We ran revTPSS on cubic BaZrO3 (space group Pm-3m) (remark: the highest polar mode's) and found that its TO phonon at Γ is 503 cm⁻¹.